Computed values

1. La$_{4}$O$_{4}$(O$_{2}$)$_{3}$ [C2/m]: r2SCAN+rVV10 lowest optic-mode frequency ω$_{opt}$,min 55 cm-1
2. Ag$_{2}$CdSnSeS$_{3}$ [Cm]: r2SCAN+rVV10 lowest optic-mode frequency ω$_{opt}$,min 27 cm-1, highest zone-centre vibrational frequency including the LO shift 353 cm-1